First-principles data

Q: What does DFT-PBEsol give for Mg₃Se₂Te (space group I-4m2, tetragonal)?
A: The cell volume V (Z = 2) is 340.8 Å³.

Task: estimate the DFT-r2SCAN result for Cd₂N (space group Pbcn, orthorhombic).
Answer: volume of the conventional unit cell (Z = 4) 202.6 Å³ and volume per atom 16.88 Å³